Simulation summary

crystal; space group; case; functional; remark; result
Sc3YO; Pm-3m, no. 221; at 0.5 GPa; r2SCAN; without LO-TO splitting; highest Γ-point phonon frequency 245 cm^-1
Mn2TeS6; C2/m, no. 12; -; r²SCAN+rVV10; -; "average phonon frequency of the Mn atoms 226 cm^-1; average phonon frequency of the Te atoms 123 cm^-1; average phonon frequency of the S atoms 235 cm^-1"
MnFeGe; Pmmn, no. 59; -; PBEsol; -; "lattice parameter a 3.127 Å; lattice parameter b 3.756 Å; unit-cell parameter c 6.443 Å; ρ_calc 8.047 g/cm³; average nearest-neighbour interatomic distance 2.409 Å; minimum first-shell distance around Fe 2.408 Å"
LaMgGeBr; R-3m, no. 166; -; r²SCAN+rVV10; -; "K/G 1.50; P-wave velocity V_P 3.64 km/s; shear-wave speed c_s 2.16 km/s; Debye-averaged speed of sound 2.39 km/s; Debye temperature 233 K; minimum lattice thermal conductivity 0.47 W/(m·K)"
Zr(C2O4)(OH)2; C2/c, no. 15; -; r2SCAN; -; "electron effective mass m_n* (density of states) 2.9 mₑ; effective density of states for electrons at room temperature 1.2e+20 per cm³; ΔE to next CB 0.35 eV; hole effective mass 2.8 mₑ; hole density-of-states effective mass 5.8 mₑ; N_v at room temperature 3.5e+20 per cm³"
Zr3O; R32, no. 155; -; r2SCAN; -; ħω_max 54 meV
B-Nb2O5; C2/c, no. 15; substitutional fluorine on the oxygen site, site (0.11, 0.45, 0.97), multiplicity 8, Wyckoff letter f; DD-RSH-CAM; further charges may be stable; "0–0 transition energy for hole capture starting from charge state 0 4.09 eV; relaxation energy for hole capture in charge state 0 0.95 eV; mean phonon energy E_ph for capture of a hole by the 0 charge state 93 meV; Huang–Rhys factor (lower bound) for hole capture in the 0 charge state 10.2; classical barrier height E_b for nonradiative h⁺ capture at q = 0 2.61 eV; E_em (radiative h⁺ capture, initial charge 0) 3.14 eV"
Zr2MnSi2; P4/mbm, no. 127; -; r2SCAN; -; "reflectance at 450 nm 45 %; reflectance at 550 nm 47 %; reflectance at 633 nm 49 %; reflectance at 650 nm 50 %"